Ir2CoGa (space group P4/mmm); DFT-PBEsol (remark: not the ground state); total magnetic moment 1.46 μB/formula unit
orthorhombic CuIrNi14 (space group #38); DFT-r2SCAN; net magnetic moment 10.66 μB per formula unit
hercynite (iron aluminate); rSCAN; total magnetic moment 0.00 μB per formula unit
monoclinic NiCaF5 (space group #15); DFT-r2SCAN (remark: other calculations of this phase find no net moment); total magnetic moment 0.50 μB per formula unit
monoclinic SnBeNa2S4 (space group #7); DFT-r2SCAN; total magnetic moment per formula unit 0.00 μB
tetragonal Al3Co2Fe (space group #123); DFT-r2SCAN; net magnetic moment 0.00 μB/formula unit
HfV2S3Se3 (space group P3m1); HSE06+D3(BJ) (remark: another spin order may be lower); magnetic moment 2.01 μB per formula unit
Pb2CrN2 (space group I4/mmm); DFT (LDA); total magnetic moment 0.00 μB per formula unit
tetragonal Al3Co2 (space group #139); DFT-r2SCAN (remark: the magnetic order is undecided); net magnetic moment 0.00 μB per formula unit
rhombohedral IrMgBa2O6 (space group #166); DFT-r2SCAN; magnetic moment 0.00 μB per formula unit
Pd4GaSn (space group Pmn21); OFR2; total spin moment 0.00 μB per formula unit
monoclinic ZnCa3Sr (space group #11); DFT-r2SCAN; total magnetic moment per formula unit 0.00 μB
orthorhombic IrRhMn (space group #44); DFT-r2SCAN; net moment 0.00 μB/formula unit
trigonal SnVTa2Se8 (space group #156); DFT (LDA) (remark: another spin order may be lower); total magnetic moment per formula unit 1.09 μB
Na3CeTi2Se6 (space group C2/m); DFT-r2SCAN; net magnetic moment 3.0 μB/formula unit
rhombohedral bismuth magnesium titanate (Bi2MgTiO6) (space group #146); DFT-r2SCAN; total magnetic moment 0.00 μB per formula unit